Computed values

Na2CoGeO4 [Pc, monoclinic] | r2SCAN+U | mean Bader basin volume (Na): 8.8 Å³ | mean Bader basin volume (Co): 12.0 Å³ | mean Bader basin volume (Ge): 8.2 Å³ | mean Bader basin volume (O): 17.3 Å³
Zr2W2C3 [C2/m, monoclinic] | r²SCAN | mean Bader basin volume (Zr): 12.4 Å³ | mean Bader basin volume (W): 16.0 Å³ | mean Bader basin volume (C): 11.7 Å³
Lu2Mo2C3 [C2/m, monoclinic] | r²SCAN | mean Bader basin volume (Lu): 13.7 Å³ | mean Bader basin volume (Mo): 15.9 Å³ | mean Bader basin volume (C): 12.9 Å³
RbNa2PdO2 [Pnnm, orthorhombic] | r²SCAN | mean Bader basin volume (Rb): 26.3 Å³ | mean Bader basin volume (Na): 9.3 Å³ | mean Bader basin volume (Pd): 30.1 Å³ | mean Bader basin volume (O): 18.8 Å³
YPd2Ge2 [I4/mmm, tetragonal] | r²SCAN | mean Bader basin volume (Y): 16.1 Å³ | mean Bader basin volume (Pd): 19.2 Å³ | mean Bader basin volume (Ge): 18.2 Å³
EuNiH3 [Pm-3m] | r²SCAN | mean Bader basin volume (Eu): 17.3 Å³ | mean Bader basin volume (Ni): 12.5 Å³ | mean Bader basin volume (H): 5.7 Å³
Ag5V12O32 [Cm, monoclinic] | r2SCAN+U | mean Bader basin volume (Ag): 18.7 Å³ | mean Bader basin volume (V): 6.7 Å³ | mean Bader basin volume (O): 13.7 Å³
Sm3CoGaS7 [P63, hexagonal] | r²SCAN | mean Bader basin volume (Sm): 17.5 Å³ | mean Bader basin volume (Co): 10.7 Å³ | mean Bader basin volume (Ga): 11.6 Å³ | mean Bader basin volume (S): 25.8 Å³
SrMn7N10 [Pc, monoclinic] | r²SCAN | mean Bader basin volume (Sr): 21.3 Å³ | mean Bader basin volume (Mn): 9.2 Å³ | mean Bader basin volume (N): 15.6 Å³
ordered K1.5Li0.5Te [Ibam, orthorhombic] | r2SCAN+rVV10 | mean Bader basin volume (K): 25.2 Å³ | mean Bader basin volume (Li): 4.3 Å³ | mean Bader basin volume (Te): 67.6 Å³
Mg3Al13 [Amm2, orthorhombic] | r²SCAN | mean Bader basin volume (Mg): 6.0 Å³ | mean Bader basin volume (Al): 19.5 Å³
Zr2Ta4Al3C3 [C2/c, monoclinic] | r²SCAN | mean Bader basin volume (Zr): 14.7 Å³ | mean Bader basin volume (Ta): 15.3 Å³ | mean Bader basin volume (Al): 18.5 Å³ | mean Bader basin volume (C): 11.7 Å³
Zr2TiAg2 [Cmmm, orthorhombic] | r²SCAN | mean Bader basin volume (Zr): 20.4 Å³ | mean Bader basin volume (Ti): 15.5 Å³ | mean Bader basin volume (Ag): 22.3 Å³
Y2CoRhGa4 [Amm2] | r²SCAN | mean Bader basin volume (Y): 15.3 Å³ | mean Bader basin volume (Co): 16.5 Å³ | mean Bader basin volume (Rh): 21.4 Å³ | mean Bader basin volume (Ga): 18.3 Å³
Y8Si3SeS4 [R-3m] | r²SCAN | mean Bader basin volume (Y): 15.7 Å³ | mean Bader basin volume (Si): 33.0 Å³ | mean Bader basin volume (Se): 31.0 Å³ | mean Bader basin volume (S): 28.9 Å³
La4FeOS6 [P63mc, hexagonal] | r²SCAN | mean Bader basin volume (La): 20.1 Å³ | mean Bader basin volume (Fe): 11.9 Å³ | mean Bader basin volume (O): 13.2 Å³ | mean Bader basin volume (S): 26.7 Å³
C16H8O10V2 [I4122] | r2SCAN+rVV10 | mean Bader basin volume (V): 7.9 Å³ | mean Bader basin volume (H): 5.8 Å³ | mean Bader basin volume (C): 9.5 Å³ | mean Bader basin volume (O): 15.7 Å³
TiMnRuGe [I-4m2, tetragonal] | r²SCAN | mean Bader basin volume (Ti): 9.7 Å³ | mean Bader basin volume (Mn): 12.0 Å³ | mean Bader basin volume (Ru): 18.5 Å³ | mean Bader basin volume (Ge): 15.9 Å³
Mg3NiIn [C2/m] | r²SCAN | mean Bader basin volume (Mg): 9.5 Å³ | mean Bader basin volume (Ni): 39.0 Å³ | mean Bader basin volume (In): 38.2 Å³
Cs3NdCl6 [Pbcm, orthorhombic] | r2SCAN+rVV10 | mean Bader basin volume (Cs): 38.4 Å³ | mean Bader basin volume (Nd): 18.4 Å³ | mean Bader basin volume (Cl): 35.7 Å³
Fe2Mo3O8 [Cmc21] | r2SCAN+U | mean Bader basin volume (Fe): 10.5 Å³ | mean Bader basin volume (Mo): 9.9 Å³ | mean Bader basin volume (O): 12.0 Å³
YHfSbO6 [P-31c, trigonal] | r²SCAN | mean Bader basin volume (Y): 13.0 Å³ | mean Bader basin volume (Hf): 10.0 Å³ | mean Bader basin volume (Sb): 8.8 Å³ | mean Bader basin volume (O): 14.5 Å³
Ca3LaMn4O12 [Pm] | r2SCAN+U | mean Bader basin volume (Ca): 11.2 Å³ | mean Bader basin volume (La): 16.3 Å³ | mean Bader basin volume (Mn): 6.8 Å³ | mean Bader basin volume (O): 11.6 Å³
ordered BiGa0.5Al0.5O3 [P21/c, monoclinic] | r²SCAN | mean Bader basin volume (Bi): 15.9 Å³ | mean Bader basin volume (Ga): 6.8 Å³ | mean Bader basin volume (Al): 3.2 Å³ | mean Bader basin volume (O): 11.8 Å³
Zr2NiP [P21/m, monoclinic] | r²SCAN | mean Bader basin volume (Zr): 14.6 Å³ | mean Bader basin volume (Ni): 17.5 Å³ | mean Bader basin volume (P): 20.0 Å³
SrIrPdGa2 [P4/nmm, tetragonal] | r²SCAN | mean Bader basin volume (Sr): 17.7 Å³ | mean Bader basin volume (Ir): 27.1 Å³ | mean Bader basin volume (Pd): 21.7 Å³ | mean Bader basin volume (Ga): 15.3 Å³
La3InC [Pm-3m, cubic] | r²SCAN | mean Bader basin volume (La): 25.9 Å³ | mean Bader basin volume (In): 48.9 Å³ | mean Bader basin volume (C): 18.4 Å³
YCu3S3 [P-31m, trigonal] | r²SCAN | mean Bader basin volume (Y): 14.1 Å³ | mean Bader basin volume (Cu): 12.8 Å³ | mean Bader basin volume (S): 23.2 Å³
Hf2ZrSe [Cmcm, orthorhombic] | r²SCAN | mean Bader basin volume (Hf): 20.3 Å³ | mean Bader basin volume (Zr): 18.0 Å³ | mean Bader basin volume (Se): 22.5 Å³
C18H30CdN4O6S2 [P-1, triclinic] | r2SCAN+rVV10 | mean Bader basin volume (N): 11.2 Å³ | mean Bader basin volume (H): 5.9 Å³ | mean Bader basin volume (Cd): 15.6 Å³ | mean Bader basin volume (C): 9.6 Å³ | mean Bader basin volume (O): 17.3 Å³ | mean Bader basin volume (S): 5.1 Å³
PdZn5 [Cmmm, orthorhombic] | r²SCAN | mean Bader basin volume (Pd): 17.6 Å³ | mean Bader basin volume (Zn): 13.1 Å³
LaCoIn4 [Pmma, orthorhombic] | r²SCAN | mean Bader basin volume (La): 24.6 Å³ | mean Bader basin volume (Co): 16.4 Å³ | mean Bader basin volume (In): 23.9 Å³